DFT results

crystal; symmetry; functional; cell volume [Å³]; number of formula units Z; volume per atom [Å³]
orthorhombic Zn2K2Rb2SiGe; Amm2, No. 38; SevenNet-0+D3(BJ) (machine-learned potential); 498.3; 2; 31.14